First-principles data

| Compound | Symmetry | System | Functional | Remark | Result |
|---|---|---|---|---|---|
| CuAg2Au5 | I4/mmm | - | r2SCAN meta-GGA | - | density of states at the Fermi level with spin-orbit coupling 0.26 per eV per atom |
| triclinic CrSi4O10 | P-1, no. 2 | - | r²SCAN+U | - | dE_g/dP 79.7 meV/GPa; calculated dE_g/d ln V -2.69 eV; slope of ln(magnetic moment) vs. ln(volume) 0.07; bulk modulus B 33.7 GPa |
| rhombohedral GaIn4N5 | R3m, no. 160 | - | revTPSS | doubtful: it includes the strain energy of another functional's geometry | E_form 0.05 eV per atom |
| RaCrS2 | P4/nmm | spins alternating (100) planes | SCAN | - | largest local magnetic moment (spin contribution) 3.568 μB |